We ran DFT-r2SCAN on D019 Al3Y (P63/mmc, #194) and found that its intraband plasma frequency Ωp is 4.5 eV, its root mean square electron velocity on the Fermi surface is 0.68 ×10⁶ m/s, its electron–phonon coupling-weighted log-average phonon energy ħω_log is 23 meV, its root-mean-square phonon energy ħω_2 weighted by electron–phonon coupling is 28 meV, its λ⟨ω²⟩ is 210 meV² and its phonon energy at which the cumulative electron-phonon coupling λ(ω) reaches half its total is 26 meV.